Mn4Fe4Co (space group I4/mmm, tetragonal) was studied in r²SCAN (remark: another spin order may be lower), where its net moment per formula unit equals 16.85 μB.
K3Cl2F5 (space group P-3m1, trigonal) was studied in HSE06, where its net moment per formula unit equals 0.00 μB.
Within r2SCAN+rVV10, Na7TlCl8 (space group R-3m, rhombohedral) is found to have a net moment per formula unit of 0.00 μB.
La5Mg (space group P-62m, hexagonal) was studied in r²SCAN, where its net moment per formula unit equals 0.00 μB.